First-principles data

crystal, space group, case, method, remark, result
Pt4ZrHf2Sb4, "I-42m, no. 121", "substitutional C on the Sb site (C_{Sb}), site 4e at 0 0 0.27", r2SCAN with HSE06 band edges, -, emission FWHM at 300 K for electron capture in charge state 0 0.29 eV
SnHfO4, "Cmmm, no. 65", "substitutional N on the O site (N_{O}), site 4i at 0 0.31 0", r2SCAN with HSE06 band edges, further charges may be stable, emission FWHM at 300 K for hole capture in charge state -1 0.63 eV
potassium hexafluoroarsenate(V), "R-3m, no. 166", substitutional O on the F site (O_{F}), r2SCAN with HSE06 band edges, -, emission FWHM at 300 K for hole capture in charge state -1 0.87 eV
alpha-Sr3(PO4)2, R-3m, "C on O's site, site 6c at 0 0 0.33", r2SCAN with HSE06 band edges, further charges may be stable, emission FWHM at 300 K for hole capture in charge state -1 0.77 eV
double perovskite UMgSr2O6, -, Sr vacancy (V_{Sr}), r2SCAN with HSE06 band edges, -, emission FWHM at 300 K for electron capture in charge state +1 0.77 eV
RbBSe3, P21/c, B vacancy, r2SCAN+rVV10 with HSE06 band edges, further charges may be stable, emission FWHM at 300 K for electron capture in charge state 0 0.42 eV
GaPSeS3, "P1, no. 1", substitutional N on the Se site (N_{Se}), r2SCAN with HSE06 band edges, further charges may be stable, emission FWHM at 300 K for electron capture in charge state 0 0.49 eV
palladium thiophosphate, "P-3m1, no. 164", H at an interstitial site (H_{i}), r2SCAN+rVV10 with HSE06 band edges, further charges may be stable, emission FWHM at 300 K for hole capture in charge state -1 0.44 eV
Bi2CaO4, "C2/c, no. 15", native Ca interstitial (Ca_{i}), r2SCAN with HSE06 band edges, -, emission FWHM at 300 K for hole capture in charge state 0 0.47 eV
rutile TiO2, P42/mnm, Ir on Ti's site, DD-RSH-CAM, further charges may be stable, emission FWHM at 300 K for hole capture in charge state -1 0.60 eV
chernovite-(Y) (yttrium orthoarsenate), -, substitutional Cl on the O site (Cl_{O}), r2SCAN with HSE06 band edges, further charges may be stable, emission FWHM at 300 K for hole capture in charge state -1 0.72 eV
mullite-type Al4Bi2O9, -, "substitutional Si on the Al site (Si_{Al}), site 4h at 0.15 0.66 0.5", r2SCAN with HSE06 band edges, further charges may be stable, emission FWHM at 300 K for hole capture in charge state 0 0.61 eV